| Compound | Symmetry | Functional | Remark | Result |
|---|---|---|---|---|
| Cs2SnGeF2Br4 | Pm, monoclinic | DFT (LDA) | - | cell volume V 275.8 Å³; number of formula units Z 1; volume per atom 27.58 Å³ |
| SeO2 | Pmc21 | rev-vdW-DF2 | doubtful: it relaxed to a cell whose proportions differ from the given one's by over 8% | volume of the unit cell 170.8 Å³; number of atoms in the cell 12 |
| Fr2NaGaF6 | Fm-3m | DFT (PBEsol) | - | cell volume (40 atoms) 680.6 Å³; volume per atom 17.01 Å³ |
| SrAuSn | P4/nmm | BEEF-vdW | - | conventional cell volume (Z = 2) 179.3 Å³ |
| Pt4S2SeOTe4 | Cm, monoclinic | optPBE-vdW | - | cell volume V 521.0 Å³; number of atoms in the cell 24 |
| InGaAlAs3 | Pmm2, orthorhombic | DFT (PBEsol) | - | cell volume (12 atoms) 293.1 Å³ |
| CSi3 | P3m1 | GFN1-xTB (tight binding) | - | conventional cell volume (4 atoms) 65.13 Å³; volume per atom 16.28 Å³ |
| ScTaP2 | P4/mmm, tetragonal | r2SCAN+SOC | - | cell volume V 67.85 Å³; number of formula units Z 1 |
| rock-salt SnAs | - | PET-OMAD-S (machine-learned potential) | - | conventional cell volume 186.2 Å³; number of atoms in the cell 8; volume per atom 23.28 Å³ |
| YbGa3 | P63/mmc | DFT (r2SCAN) | - | cell volume (8 atoms) 151.5 Å³ |
| RbMgHBr2 | Pmmm, orthorhombic | DFT (PBEsol) | - | cell volume V 119.7 Å³; number of formula units Z 1; volume per atom 23.94 Å³ |
| TiV2Al | Fm-3m, cubic | DFT (PBE) | - | cell volume V (16 atoms) 242.9 Å³ |
| Cs2Sb2STe3 | P1, triclinic | MS0 | - | volume of the conventional unit cell 368.6 Å³; number of formula units Z 1 |
| FeCoB2 | P1, triclinic | DFT (PBEsol) | - | cell volume (Z = 4) 121.7 Å³ |
| Sr2TiSnO6 | I4/m, tetragonal | PBE+U | - | unit-cell volume (Z = 2) 263.1 Å³ |
| BaCa3Se4 | P4/mmm | PET-OMAD-S (machine-learned potential) | - | conventional cell volume 226.1 Å³; number of atoms in the cell 8 |
| GeSi2N4 | P2_1/m, monoclinic | DFT (PBEsol) | - | conventional cell volume 156.8 Å³; number of atoms in the cell 14; volume per atom 11.20 Å³ |
| InSnF3 | Cm, monoclinic | r2SCAN+rVV10 | - | volume of the conventional unit cell (Z = 2) 192.4 Å³ |
| Nb2MoW3Cr2N4 | I4mm, tetragonal | SevenNet-l3i5 (machine-learned potential) | - | unit cell volume (24 atoms) 289.3 Å³; volume per atom 12.05 Å³ |
| ScNi2P2 | I4/mmm, tetragonal | PET-OMat-S (machine-learned potential) | - | volume of the unit cell (Z = 2) 130.9 Å³ |
| K3H2Cl | P-3m1 | hybrid DFT (HSE06) | - | cell volume V 156.8 Å³; number of formula units Z 1 |
| NiPt | R-3m, rhombohedral | DFT (PBEsol) | - | volume of the conventional unit cell (hexagonal axes) 78.01 Å³; number of atoms in the cell 6 |
| Ca2Hf3O8 | C2/m | hybrid DFT (HSE06) | - | conventional cell volume 367.9 Å³; number of atoms in the cell 26; volume per atom 14.15 Å³ |
| zinc-blende SiGe | F-43m | HSE12s | - | volume of the unit cell 170.6 Å³; number of formula units Z 4; volume per atom 21.33 Å³ |
| tetragonal CsAuBr3 perovskite | - | HSE06+D3 | - | cell volume V (20 atoms) 664.2 Å³ |
| KIn2Ga | F-43m, cubic | DFT (PBEsol) | - | cell volume V 410.7 Å³; number of atoms in the cell 16 |
| ScGa4AlN6 | P3m1, trigonal | PET-MAD-S 1.6 (machine-learned potential) | - | unit cell volume 140.5 Å³; number of formula units Z 1 |
| Pb2PdMoO6 | P2_1/m, monoclinic | r2SCAN+rVV10 | - | cell volume V (20 atoms) 320.2 Å³ |
| BaC2 | C2/c, monoclinic | WC | - | volume of the conventional unit cell 270.8 Å³; number of atoms in the cell 12; volume per atom 22.56 Å³ |
| CaMgRh2O2 | Fmmm, orthorhombic | MS-PBEl | - | conventional cell volume (Z = 8) 702.5 Å³ |
| CoAu2Te5 | P-1 | r2SCAN+rVV10 | - | cell volume (Z = 2) 420.3 Å³ |
| C10H6O6 | C2/c, monoclinic | r2SCAN+D3(BJ) | doubtful: two programs disagree under rVV10 | cell volume 862.6 Å³; number of atoms in the cell 88 |